DFT results

Q: What does r2SCAN+rVV10 with HSE06 band edges give for a Pd (111)/Ta₃N₅ (110) (pseudobrookite structure) stack?
A: The Schottky barrier to the conduction band is 0.87 eV.